Simulation summary

CaB2O6H4 (#15); r²SCAN; ε_inf: 2.62; ionic contribution to the dielectric constant: 5.66; real part of the refractive index: 1.62; n_max − n_min: 0.024; sub-bandgap reflectance: 0.056; electronic dipole polarizability: 8.84 Å³ per formula unit [experimental value: refractive index = 1.614 (vimsite, at 589 nm, greatest principal value)]